## LaPbAlNbO6 (space group F-43m)
DFT (LDA) results
cell volume: 465.2 Å³
number of formula units Z: 4
volume per atom: 11.63 Å³

## Cu3Au-type CrPt3
revPBE results
cell volume: 60.84 Å³
number of atoms in the cell: 4

## Na5H4F (space group C2/m)
DFT (r2SCAN) results
cell volume (Z = 2): 267.1 Å³

## CuS (space group F-43m)
MACE-MPA-0 (machine-learned potential) results
cell volume: 144.1 Å³
number of formula units Z: 4

## BaAgBi (space group P-6m2)
MS-PBEl results
cell volume: 102.4 Å³
number of formula units Z: 1
volume per atom: 34.12 Å³

## Co2Ni (space group I4/mmm)
PET-OMat-S (machine-learned potential) results
cell volume (6 atoms): 64.87 Å³

## ScPtPdIn (space group F-43m)
DFT-PBEsol results
cell volume (Z = 4): 273.5 Å³

## MgV2Rh3 (space group P4/mmm)
DFT (r2SCAN) results
cell volume (6 atoms): 84.41 Å³

## WRuSi (space group F-43m)
RPBE results
cell volume (12 atoms): 200.0 Å³
volume per atom: 16.67 Å³

## La4InAlTiTa4O20 (space group P-1)
DFT (r2SCAN) results
cell volume: 467.5 Å³
number of formula units Z: 1

## W4B3 (space group C2/m)
DFT (r2SCAN) results
cell volume: 160.9 Å³
number of atoms in the cell: 14
volume per atom: 11.49 Å³

## Ge3Sn4Si (space group I-42m)
DFT-PBEsol results
cell volume: 450.0 Å³
number of formula units Z: 2

## cubic diamond (C)
DFT-PBE results
cell volume: 45.69 Å³
number of atoms in the cell: 8
volume per atom: 5.711 Å³

## SiGeN2 (space group Pmn21)
DFT (LDA) results
cell volume (8 atoms): 105.4 Å³

## InSnSe3 (space group P-1)
DFT-PBEsol results
cell volume: 274.3 Å³
number of formula units Z: 2

## TiSiO4 (space group I-4m2)
PW91 results
cell volume: 124.3 Å³
number of formula units Z: 2

## ZrPdGe (space group P63mc)
PET-MAD-S 1.6 (machine-learned potential) results
cell volume: 105.9 Å³
number of atoms in the cell: 6

## Mn12O7F17 (space group P1)
r²SCAN+U results
cell volume: 419.8 Å³
number of formula units Z: 1

## CoNiSi2 (space group P21)
DFT (r2SCAN) results
cell volume (Z = 2): 86.07 Å³

## La2Zn3Ga5 (space group P-4m2)
DFT (r2SCAN) results
cell volume: 197.0 Å³
number of formula units Z: 1

## ThCr2Si2-type BaRh2As2
hybrid DFT (HSE06) results
cell volume (10 atoms): 209.9 Å³

## wurtz-stannite Cu2HgSiS4
DFT (r2SCAN) results
cell volume: 307.5 Å³
number of formula units Z: 2

## AlB2-type CrB2
DFT (r2SCAN) results
cell volume: 23.61 Å³
number of formula units Z: 1
volume per atom: 7.870 Å³

## CuFe2Cl6 (space group Cc)
r²SCAN+U+rVV10 results
cell volume: 860.0 Å³
number of formula units Z: 4
volume per atom: 23.89 Å³